DFT results

Within r²SCAN+rVV10, hexagonal Re (0001)/monoclinic HfSe3 (001) is found to have a minimum interfacial distance of 2.54 Å and an interface dipole potential of 0.16 eV. Within r²SCAN+rVV10, Fd-3m Si(100) on F-43m InAs(100) is found to have a minimum interfacial distance of 2.33 Å. Pm-3m YPd3(110) on P-4m2 AlInAs2(100) [zincblende (110)] was studied in r²SCAN+rVV10, where its minimum interfacial distance equals 2.44 Å and its interface dipole potential equals -0.36 eV. Pm-3m Sc3InN(100) on Pm-3m KZnF3(100) was studied in r²SCAN+rVV10, where its minimum interfacial distance equals 2.03 Å and its interface dipole potential equals 0.67 eV.